Calculated properties

* Ga₃Au₆Sr₂ in R-3c: DFT (r2SCAN) Im ε_inter at ħω = 3 eV 9.3, Im ε_inter at ħω = 5 eV 5.1
* AgPd₈Sb₂ in Immm: DFT (r2SCAN) Im ε_inter at ħω = 3 eV 9.6, Im ε_inter at ħω = 5 eV 5.3
* Ga₂In₂Pd₃ in Immm: DFT (r2SCAN) Im ε_inter at ħω = 0.5 eV 27, Im ε_inter at ħω = 0.75 eV 33, Im ε_inter at ħω = 1 eV 18, Im ε_inter at ħω = 1.25 eV 17, Im ε_inter at ħω = 1.5 eV 18, Im ε_inter at ħω = 2 eV 20
* ZnPd₃La₂Si₄ in P-4m2: DFT (r2SCAN) Im ε_inter at ħω = 0.5 eV 51, Im ε_inter at ħω = 0.75 eV 31, Im ε_inter at ħω = 1 eV 26, Im ε_inter at ħω = 1.25 eV 18, Im ε_inter at ħω = 1.5 eV 15, Im ε_inter at ħω = 2 eV 16
* Zr₃CTe in Cmcm: DFT (r2SCAN) Im ε_inter at ħω = 3 eV 10, Im ε_inter at ħω = 5 eV 9.7
* Sc₆TeSe₂S₃ in C2/m: DFT (r2SCAN) Im ε_inter at ħω = 0.5 eV 63, Im ε_inter at ħω = 0.75 eV 22, Im ε_inter at ħω = 1 eV 11, Im ε_inter at ħω = 1.25 eV 9.7, Im ε_inter at ħω = 1.5 eV 13, Im ε_inter at ħω = 2 eV 9.2
* Ba2BiZnO5 in Cmc21: DFT (r2SCAN) Im ε_inter at ħω = 0.5 eV 0.00, Im ε_inter at ħω = 0.75 eV 0.00, Im ε_inter at ħω = 1 eV 0.00, Im ε_inter at ħω = 1.25 eV 0.01, Im ε_inter at ħω = 1.5 eV 0.30, Im ε_inter at ħω = 2 eV 0.76
* Ca2PdAu3 in Pmm2: DFT (r2SCAN) Im ε_inter at ħω = 0.5 eV 28, Im ε_inter at ħω = 0.75 eV 13, Im ε_inter at ħω = 1 eV 12, Im ε_inter at ħω = 1.25 eV 13, Im ε_inter at ħω = 1.5 eV 14, Im ε_inter at ħω = 2 eV 7.0
* AlTiRh₂ in Fm-3m: DFT (r2SCAN) Im ε_inter at ħω = 0.5 eV 24, Im ε_inter at ħω = 0.75 eV 46, Im ε_inter at ħω = 1 eV 24, Im ε_inter at ħω = 1.25 eV 6.1, Im ε_inter at ħω = 1.5 eV 6.6, Im ε_inter at ħω = 2 eV 18
* Mg₃Sc in P4/mmm: DFT (r2SCAN) Im ε_inter at ħω = 0.5 eV 78, Im ε_inter at ħω = 0.75 eV 41, Im ε_inter at ħω = 1 eV 22, Im ε_inter at ħω = 1.25 eV 19, Im ε_inter at ħω = 1.5 eV 21, Im ε_inter at ħω = 2 eV 15
* Al₈Pt in I4/mmm: DFT (r2SCAN) Im ε_inter at ħω = 0.5 eV 181, Im ε_inter at ħω = 0.75 eV 91, Im ε_inter at ħω = 1 eV 57, Im ε_inter at ħω = 1.25 eV 49, Im ε_inter at ħω = 1.5 eV 43, Im ε_inter at ħω = 2 eV 25
* Sn₃Pt₂MgCa₂ in Cm: DFT (r2SCAN) Im ε_inter at ħω = 3 eV 13, Im ε_inter at ħω = 5 eV 6.5
* La2RhSe in R-3m: r2SCAN+rVV10 Im ε_inter at ħω = 0.5 eV 4.9, Im ε_inter at ħω = 0.75 eV 7.7, Im ε_inter at ħω = 1 eV 7.5, Im ε_inter at ħω = 1.25 eV 4.4, Im ε_inter at ħω = 1.5 eV 11, Im ε_inter at ħω = 2 eV 8.1
* Al₇Ag₅La in Imm2: DFT (r2SCAN) Im ε_inter at ħω = 3 eV 17, Im ε_inter at ħω = 5 eV 4.7
* Al₂GaZn₅ in Pbam: DFT (r2SCAN) Im ε_inter at ħω = 0.5 eV 120, Im ε_inter at ħω = 0.75 eV 34, Im ε_inter at ħω = 1 eV 15, Im ε_inter at ħω = 1.25 eV 8.2, Im ε_inter at ħω = 1.5 eV 6.4, Im ε_inter at ħω = 2 eV 21
* Ni₂LuSi₂ in I4/mmm: DFT (r2SCAN) Im ε_inter at ħω = 3 eV 10, Im ε_inter at ħω = 5 eV 7.7